Ca2Sn (space group Pnma), Mg on Ca's site, site 4c at 0.16 0.25 0.57, in the growth that favours it most / r²SCAN with HSE06 band edges / defect formation energy of the 0 charge state for E_F at the valence band edge: 0.18 eV